Computed values

Q: What does r²SCAN give for hexagonal Pd2Ge (space group P-62m)?
A: The electron phonon coupling lambda is 0.31, the three lowest branches share of lambda is 40 %, the superconducting temperature is 0.00 K, the superconducting temperature anisotropic is 0.00 K, the Sommerfeld coefficient with phonon enhancement is 1.9 mJ/(K² mol of formula units) and the states of both spins at Fermi level is 0.21 per eV per atom.

Task: estimate the RPA, on RPBE's structures result for the (01-12) surface of RhPt (space group R-3m) (sites: 1).
Answer: adsorption energy of H in the RPA -0.45 eV, adsorption energy of CO in the RPA -1.49 eV and adsorption energy of H less that of CO in the RPA 1.04 eV

Q: What does r2SCAN+rVV10 give for MoO3(100) on top of HgF2(110)?
A: The work of separation is 0.242 J/m², the shortest distance across is 2.67 Å and the interface dipole is -0.376 eV.

Q: What does r²SCAN give for BaIrIn2 (space group Cmcm)?
A: The root mean square Fermi speed is 0.55 ×10⁶ m/s, the coupling weighted logarithmic mean phonon energy is 8.9 meV, the coupling weighted root mean square phonon energy is 11 meV, the lambda times mean square phonon energy is 49 meV², the phonon energy below which half of lambda lies is 9.2 meV and the highest phonon energy is 20 meV.

Q: What does r²SCAN give for Sc3Ru3SiP2 (space group P-62m)?
A: The nearest neighbours (Ru–Si) is 2.43 Å, the nearest neighbours (Ru–P) is 2.53 Å and the nearest neighbours (Sc–P) is 2.68 Å.

Q: What does r2SCAN+rVV10 give for glassy tin gallium zinc oxide (Sn0.78Ga0.13Zn0.09O1.845) (remark: a learned potential made the glass)?
A: The harmonic heat capacity (100 K) is 0.162 J/(g K), the harmonic heat capacity (150 K) is 0.243 J/(g K), the harmonic heat capacity (200 K) is 0.307 J/(g K), the harmonic heat capacity (250 K) is 0.355 J/(g K), the harmonic heat capacity (300 K) is 0.390 J/(g K) and the harmonic heat capacity (400 K) is 0.435 J/(g K).

Q: What does r²SCAN give for RhZn4 (space group I4/m)?
A: The field gradient Vzz (Rh) is 3.54 ×10²¹ V/m², the field gradient's asymmetry (Rh) is 0.00, the field gradient Vzz (Zn) is -4.09 ×10²¹ V/m², the field gradient's asymmetry (Zn) is 1, the quadrupole coupling size (Zn) is 12.1 MHz and the highest NQR line (Zn) is 3.19 MHz.

Task: estimate the r2SCAN+rVV10 result for C13H8Cl2N6O2 (space group P-1).
Answer: energy above hull 430 meV/atom, cohesive energy 5.02 eV/atom and density 1.72 g/cm³